Crystal; Symmetry; Case; Method; Remark; Result
Ca2PtGe2Si; Fmmm; -; r²SCAN; -; "⟨q_Bader⟩(Ca) 1.44 e; ⟨q_Bader⟩(Pt) -1.61 e; ⟨q_Bader⟩(Ge) -0.66 e; ⟨q_Bader⟩(Si) 0.05 e"
Si2CGe; C2; (100) slab, d_slab = 12.0 Å; rMS-RPBEl; -; valence band maximum below the vacuum level 4.88 eV
scandium indium aluminum nitride ScIn3Al4N8; P3m1; -; LDA; -; E_form -1.08 eV/atom
film of Pnma InSbS3 (001) on C2/c Al2Ge2O7 (100); -; -; r²SCAN+rVV10; -; "interface separation energy 0.173 J m-2; shortest nearest-neighbor distance across the interface 2.99 Å; interfacial dipole energy -0.218 eV"
NpBrClF; R3m; -; r²SCAN+rVV10; -; me* 41.00 m_e
nickel platinum oxide NiPtO4; I4_1md; -; r²SCAN+U; -; "magnitude of the spin contribution to the nickel magnetic moment in the presence of SOC 1.32 μB; magnitude of the spin contribution to the platinum magnetic moment in the presence of SOC 0.26 μB; total spin mag. moment incl. SO coupling 2.15 μB per formula unit"
agmantinite (Ag2MnSnS4); -; -; r²SCAN; -; "minimum manganese–sulfur bond distance d_min 2.40 Å; minimum tin–sulfur bond distance d_min 2.41 Å; minimum silver–sulfur bond distance d_min 2.53 Å"
lanthanum iron germanide LaFe2Ge2; I4/mmm; uniaxial strain ε = +1.6% along [100]; GGA-PBEsol; without LO-TO splitting; highest-frequency Γ mode without LO–TO splitting 318 cm-1
monoclinic Rb2KInF6; -; -; r²SCAN; -; "⟨q_Bader⟩(Rb) 0.91 e; ⟨q_Bader⟩(K) 0.89 e; ⟨q_Bader⟩(In) 2.17 e; ⟨q_Bader⟩(F) -0.81 e"
KGdPo2; P6_3/mmc; -; SCAN+rVV10; -; E_form -1.16 eV/atom
Ta-Mo-Co-Pt compound TaMoCo5Pt; C2; -; EAM (force field); -; cell volume per atom 12.7 A^3/atom
MgSnAsP; I212121; As vacancy, in the growth that favours it most; r²SCAN+rVV10 with HSE06 band edges; -; "energy of formation for net charge +3 with the electron chemical potential at the VBM 1.74 eV; energy of formation for net charge +1 with the electron chemical potential at the VBM 1.28 eV; energy of formation for net charge 0 with the electron chemical potential at the VBM 1.87 eV; energy of formation for net charge -1 with the electron chemical potential at the VBM 2.73 eV"